Computed values

DFT-PBEsol predicts that the (11-20) surface of MgZnIn (P-6m2) (9.3 Å film) has a surface energy γ of 0.70 J/m2.

DFT (r2SCAN) predicts that the alpha-CoSn₃(110) surface (terminated by a half layer of Sn over a half layer of Sn and Sn) has a surface energy γ of 0.78 J/m2.

DFT (r2SCAN) predicts that the triclinic SmHgW₂O₈(011) surface (P-1, no. 2) has a surface energy γ of 0.63 J/m2.

DFT (r2SCAN) gives the columbite MgNb₂O₆(110) surface (terminated by O over O and MgNb) a surface energy γ of 1.14 J/m2.

DFT-PBEsol predicts that the monoclinic In₃Ga₂P₄Sb(010) surface (Cm, no. 8) (6.2-Å-thick slab) has a surface energy γ of 0.71 J/m2.

DFT (r2SCAN) predicts that the (201) surface of NaBiS2 (P41212) has a surface energy γ of 0.32 J/m2.

r2SCAN+rVV10 gives the rhombohedral Te₃Se₃(12-32) surface (R3, no. 146) a surface energy γ of 0.28 J/m2.

DFT (r2SCAN) predicts that the tetragonal Y₂AlH₂(101) surface (I4/mmm, no. 139) has a surface energy γ of 1.27 J/m2.

DFT (r2SCAN) gives the orthorhombic YF₃(010) surface (terminated by F over YF) a surface energy γ of 0.65 J/m2.

DFT (r2SCAN) gives the (001) surface of BeSiO3 (Ibam) a surface energy γ of 1.14 J/m2.

r2SCAN+SOC predicts that the (110) surface of CaMgLaAg (P4mm) (8.0 Å film) has a surface energy γ of 0.77 J/m2.

DFT (r2SCAN) gives the orthorhombic BaLaSiO₃N(011) surface (P2₁2₁2₁, no. 19) a surface energy γ of 0.88 J/m2.

r2SCAN+rVV10 predicts that the tetragonal Y₅Ag₂Sb(114) surface (I4/mcm, no. 140) has a surface energy γ of 1.23 J/m2.

DFT (r2SCAN) gives the 6H-SiC(10-10) surface (P6₃mc, no. 186) (terminated by SiC over SiC) a surface energy γ of 3.34 J/m2. Experiment gives SiC (phase not stated) a mean surface energy of 2.8 J/m² (ceramic).

DFT (r2SCAN) predicts that the (101) surface of YRhGe (Pnma) (ending in Y2Ge over Rh) has a surface energy γ of 1.20 J/m2.

r2SCAN+rVV10 gives the (010) surface of BiInTa2O8 (P2/c) a surface energy γ of 0.98 J/m2.

DFT (r2SCAN) gives the trigonal MgCd₄O₅(01-11) surface (P3m1, no. 156) (remark: may be polar) a surface energy γ of 0.98 J/m2.

hybrid DFT (HSE06) predicts that the orthorhombic GaNbO₄(110) surface (Pnc2, no. 30) (8.5-Å-thick slab) has a surface energy γ of 1.12 J/m2.

DFT (r2SCAN) predicts that the tetragonal Ti₅RhSb₂(001) surface (I4/mcm, no. 140) has a surface energy γ of 1.45 J/m2.

r2SCAN+rVV10 gives the (001) surface of cherepanovite (RhAs) a surface energy γ of 1.18 J/m2.

PET-MAD-S 1.6 (machine-learned potential) gives the (100) surface of Hf2ZnSi (P21/m) (9.9 Å film) a surface energy γ of 2.11 J/m2.

r2SCAN+rVV10 predicts that the tetragonal Hg₂Cd₂ZnTe₅(001) surface (I-4m2, no. 119) has a surface energy γ of 0.23 J/m2.

DFT (r2SCAN) gives the cubic Mo₂P(111) surface (Fm-3m, no. 225) a surface energy γ of 1.70 J/m2.

MACE-MPA-0 (machine-learned potential) predicts that the trigonal ScAg₂InO₄(10-10) surface (P-3m1, no. 164) (5.6-Å-thick slab) has a surface energy γ of 0.62 J/m2.

DFT (r2SCAN) predicts that the tetragonal CaMg₂UN₄(100) surface (I4/mmm, no. 139) has a surface energy γ of 0.79 J/m2.

DFT (r2SCAN) gives the (10-10) surface of D019 Fe3Sn (P63/mmc) (ending in Sn over Fe) a surface energy γ of 1.18 J/m2.

r2SCAN+rVV10 gives the trigonal As₂Te(0001) surface (P-3m1, no. 164) a surface energy γ of 0.22 J/m2.

DFT (r2SCAN) gives the monoclinic Ag₂Cu₂TeO₆(110) surface (C2/m, no. 12) (terminated by Cu over 2 O) a surface energy γ of 0.53 J/m2.

DFT (r2SCAN) gives the (001) surface of Ni3PdSi4 (P21/m) (no spin) a surface energy γ of 1.68 J/m2.

DFT (r2SCAN) gives the rhombohedral La₂Sc₂Sb₃Te(01-18) surface (R-3m, no. 166) a surface energy γ of 0.49 J/m2.

MACE-MPA-0 (machine-learned potential) predicts that the (110) surface of LiGaO2 (I-42d) (9.5 Å film) has a surface energy γ of 1.20 J/m2.

r2SCAN+rVV10 gives the rhombohedral LiAuSc₆I₁₂(10-11) surface (R-3, no. 148) a surface energy γ of 0.25 J/m2.